Within r²SCAN, InRhMg2 in #194 is found to have an energy width ΔE of the hyperbolic window of 0.00 eV and an average imaginary part of the interband relative permittivity (800–2500 nm) of 23.
Within r2SCAN+rVV10, Lu2S2BrI in Pmm2 is found to have a theoretical E_gap of 2.88 eV.
AlTa2Ti2Sc3B8C2 in #187 was studied in r2SCAN+rVV10, where its shear elastic modulus equals 198 GPa and its Young's modulus E equals 455 GPa.
SrLaZn2 in P4/mmm was studied in r²SCAN, where its E_form equals -0.26 eV per atom.
CaZn2Sb2 in P-3m1 was studied in HSE06 + SOC, where its intrinsic σ/τ along the a axis at 300 K equals 0.0089 ×10¹⁸ per Ω m s, its intrinsic σ/τ along the a axis at 600 K equals 0.42 ×10¹⁸ per Ω m s, its intrinsic σ/τ along the a axis at 900 K equals 2.0 ×10¹⁸ per Ω m s, its σ_c/τ (undoped, 300 K) equals 0.0027 ×10¹⁸ per Ω m s, its σ_c/τ (undoped, 600 K) equals 0.16 ×10¹⁸ per Ω m s and its σ_c/τ (undoped, 900 K) equals 0.87 ×10¹⁸ per Ω m s.
CrPd2Se4 in #12 (gap: HSE06, wavelength: 365, period: 100, width: 30, height: 150) was studied in Meep, on r2SCAN, where its wire-grid polarizer extinction ratio at 365 nm equals 20.1 dB and its TM transmittance of the wire-grid polarizer at 365 nm equals 64 %.
Sn3AlIn2Ni6 in #25 was studied in r²SCAN, where its DOS at E_F equals 0.50 per eV per atom.
Within HSE, CuPt-ordered AlGaAs2 is found to have a lattice thermal conductivity κ_a at 300 K (Boltzmann transport, HSE06 hybrid functional) of 46.56 W/mK, a bb component of the lattice thermal conductivity tensor at 300 K (BTE with HSE06 force constants) of 46.56 W/mK, a phonon thermal conductivity along c at 300 K from Boltzmann transport calculations with the HSE06 hybrid functional of 39.36 W/mK, a phonon MFP at 50% of cumulative κ_L at 300 K from the HSE06 Boltzmann transport equation of 209.5 nm, an isotopically pure mean κ_L at 300 K (HSE06, BTE) of 44.99 W/mK and a τ_4ph⁻¹/τ_tot⁻¹ for heat-carrying phonons at T = 300 K (HSE06, Boltzmann equation) of 9.8 %. In the lab, Al0.5Ga0.5As (alloy, F-43m) shows a thermal conductivity of 11 W/(m K) (alloy).